In experiments on CuInS2 (I-42d), the band gap is 1.53 eV (bulk). Within vdW-DF2, chalcopyrite CuInS₂ is found to have a calculated band gap of 0.0 eV.

Ag₄TeO₄S (#198) was studied in r2SCAN, where its volume equals 17 Å³ per atom.